Computed values

chalcopyrite AgInS2 (space group I-42d) | r2SCAN+D3 | cell volume V 387.5 Å³ | number of formula units Z 4
Hf2 N5 V3 (space group R-3m, No. 166) | MACE-MPA-0 (machine-learned potential) | cell volume V (hexagonal axes) 297.8 Å³ | number of atoms in the cell 30
K3 P2 Sc1 (space group Ibam, No. 72) | r2SCAN+rVV10 | cell volume (24 atoms) 748.8 Å³ | volume per atom 31.20 Å³
L21 Cu2TiAl | r2SCAN | conventional cell volume 213.9 Å³ | number of formula units Z 4
Rb2LaBiTe3S (space group Pm) | HSE06 | unit cell volume 303.1 Å³ | number of atoms in the cell 8
Be1 Hg3 S3 Te1 (space group R3m, No. 160) | SevenNet-0 (machine-learned potential) | unit cell volume (hexagonal axes, Z = 3) 610.6 Å³
antifluorite Mg2C | r2SCAN | unit-cell volume 159.4 Å³ | number of formula units Z 4
Ag1 Cu1 Nb1 (space group P63/mmc, No. 194) | PBEsol | cell volume 89.83 Å³ | number of atoms in the cell 6 | volume per atom 14.97 Å³